Simulation summary

When Bi4GaIn3 (space group P-43m) is calculated with r2SCAN+rVV10, the calculated band gap is 0.00 eV.
When AlIn2PAs2 (space group Cm) is calculated with GGA-PBEsol, the calculated band gap is 0.61 eV.